Simulation summary

| formula | space group | method | remark | total magnetic moment [μB per formula unit] |
|---|---|---|---|---|
| SrPbZrVO6 | No. 216 | vdW-DF-C09 | another spin order may be lower | 1.00 |
| CoPtNi | No. 44 | LDA (VWN) | - | 2.76 |
| LaMg4Zn | P-6m2 | revTPSS | - | 0.00 |
| Heusler DyPd2Pb | - | r²SCAN | 4f moments left out | 0.00 |
| GaB3As4 | I-42m | r²SCAN+rVV10 | - | 0.00 |
| YB4 (yttrium tetraboride) | No. 127 | r²SCAN | - | 0.00 |
| RuCoPbO6 | No. 149 | LDA+U | - | 0.8 |
| CsRbTl2F6 | No. 146 | r²SCAN | - | 0.00 |
| PaNiAg4 | No. 129 | r²SCAN | - | 0.00 |
| TeSe2 | R-3m | HSE06+D3 | - | 0.00 |
| Ti2VB6 | No. 166 | r²SCAN | - | 0.00 |
| Ti2O3 (titanium(III) oxide) | No. 206 | GGA-PBEsol | - | 1.70 |
| Rb2Pd3S4 | No. 180 | HSEsol | - | 0.00 |
| Li3NiIr5Zn | No. 8 | r²SCAN | the magnetic order is undecided | 0.00 |
| LaCeO2 | No. 187 | r²SCAN | - | 2.21 |
| RbAlW2O8 (rubidium aluminum tungstate) | No. 164 | PBE0 | - | 0.00 |
| VO(AsO4) (vanadyl arsenate) | No. 5 | r²SCAN+U | - | 0.00 |
| W2Os2Pt | No. 63 | GGA-PBEsol | - | 0.00 |
| LiSc2Pd | Fm-3m | GGA-PBE | - | 0.00 |
| BaVMnP2 | No. 119 | DFT-LDA | another spin order may be lower | 0.99 |
| Tm2PdSi3 | No. 191 | r²SCAN | 4f moments left out | 0.00 |
| tetragonal YOCl | P4/nmm | optB86b-vdW | - | 0.00 |
| Y2TiN2 | No. 1 | r²SCAN | - | 0.00 |
| BaNi2Cu2Au2ZnSn2 | No. 11 | r²SCAN | - | 0.00 |